Computed values

compound	space group	method	result
Pb3(SeO3)2I2	C2/c	r2SCAN	electron effective mass along b 0.47 mₑ; electron effective mass along an axis tilted 6 degrees from [101] 0.53 mₑ; electron effective mass along an axis tilted 2 degrees from [10−1] 0.66 mₑ
monoclinic SrPu2O8	No. 12	r2SCAN	electron effective mass along b 1.4 mₑ
Rb2Li2P2Se6	C2/m	r2SCAN+rVV10	electron effective mass along b 0.27 mₑ; electron effective mass along a 0.55 mₑ; electron effective mass perpendicular to the ab plane 19 mₑ
trigonal KTlSeO3	No. 164	r2SCAN	me* in the ab plane 0.80 mₑ; electron effective mass along c 0.65 mₑ
triclinic RaCo(SO4)2	No. 2	r2SCAN+U	electron effective mass along b 29 mₑ
Ba2SrCaS4	P2/m	r2SCAN+rVV10	electron effective mass along an axis tilted 2 degrees from [10−1] 0.40 mₑ; electron effective mass perpendicular to that direction 0.52 mₑ
K2Al2Sb2O7	P-3m1	r2SCAN	me* in the ab plane 0.60 mₑ; electron effective mass along c 1.1 mₑ
trigonal Ba2(CN2)F2	No. 164	r2SCAN	me* in the ab plane 0.59 mₑ; electron effective mass along c 0.74 mₑ